Q: What does PBE give for Sr2Co2Ge (space group Fdd2) (remark: another spin order may be lower)?
A: The magnetic moment is 1.44 μB/formula unit.

Task: estimate the r2SCAN+rVV10 result for SrSe$_{15}$O$_{31}$ (space group Pm, no. 6).
Answer: magnetic moment 0.00 μB/formula unit

Task: estimate the r²SCAN result for CaSmAlO$_4$ (space group I4mm, no. 107) (remark: 4f moments left out).
Answer: magnetic moment 0.00 μB/formula unit

Task: estimate the r²SCAN result for Mn$_2$V$_2$CrO$_8$ (space group Cmce, no. 64) (remark: another spin order may be lower).
Answer: magnetic moment 6.01 μB/formula unit

Task: estimate the r2SCAN+U result for MnSbF7 (space group Cmcm).
Answer: magnetic moment 0.00 μB/formula unit

Task: estimate the r²SCAN result for CsLiFe$_2$Se$_4$ (space group Pma2, no. 28).
Answer: magnetic moment 0.00 μB/formula unit

Task: estimate the r2SCAN+rVV10 result for LiB$_6$C (space group Amm2, no. 38).
Answer: magnetic moment 0.00 μB/formula unit

Task: estimate the BEEF-vdW result for PbRuF6 (space group R-3) (remark: another spin order may be lower).
Answer: magnetic moment 2.0 μB/formula unit

Task: estimate the r2SCAN+rVV10 result for PtSnSe (space group P213).
Answer: magnetic moment 0.00 μB/formula unit

Q: What does r²SCAN give for SmMn$_2$Ge$_2$ (space group I4/mmm, no. 139) (remark: other calculations of this phase find no net moment)?
A: The magnetic moment is 13.65 μB/formula unit.

Task: estimate the r2SCAN+rVV10 result for Y2SeS2 (space group Immm).
Answer: magnetic moment 0.00 μB/formula unit

Task: estimate the PBEsol result for Sr$_2$NiPdB$_2$N$_2$ (space group P$\bar{4}$m2, no. 115).
Answer: magnetic moment 0.00 μB/formula unit